Computed values

With r2SCAN, we obtain for a (100)-oriented surface of Y3RuPd2 (P4/mmm, #123) (terminated by 3 Y over RuPd2 and, on the other side, terminated by RuPd2 over 3 Y) a mean surface energy of 1.78 J/m² and a mean tensile surface stress averaged over directions of 0.4 N/m.
With r2SCAN+rVV10, we obtain for the (001) surface of Ge2SbTe4 (C2/m) (ending in Ge over Te and, on the other side, ending in Te over Sb) a mean surface energy of 0.33 J/m² and a mean tensile surface stress averaged over directions of 0.5 N/m.
With r2SCAN, we obtain for a (010)-oriented surface of ordered Mg0.25Zn0.75S (Pm, #6) (terminated by Zn2S2 over MgZnS2 and, on the other side, terminated by MgZnS2 over Zn2S2) a mean surface energy of 0.52 J/m² and a mean tensile surface stress averaged over directions of 0.2 N/m.
Calculations on a (10-11)-oriented surface of YbNi5 (P6/mmm, #191) (terminated by Ni over Ni and Ni and, on the other side, terminated by YbNi2 over Ni) with r2SCAN yield a mean surface energy of 2.11 J/m² and a mean tensile surface stress averaged over directions of 1.7 N/m.